HSE06 hybrid DFT gives non-crystalline Si₀.₆₃Y₀.₃₇O₁.₈₁₅ (remark: a learned potential made the glass) a calculated energy gap including band tails of 5.879 eV.

HSE06 hybrid DFT predicts that non-crystalline Si₀.₇₈Al₀.₂₂O₁.₈₉ (remark: a learned potential made the glass) has a calculated energy gap including band tails of 6.301 eV.

HSE06 hybrid DFT predicts that non-crystalline Si₀.₄₂Mg₀.₃₂Ta₀.₂₆O₁.₈₁ (remark: a learned potential made the glass) has a calculated energy gap including band tails of 5.132 eV.

HSE06 hybrid DFT gives non-crystalline Si₀.₈₅Al₀.₁Mg₀.₀₅O₁.₉ (remark: a learned potential made the glass) a calculated energy gap including band tails of 6.031 eV.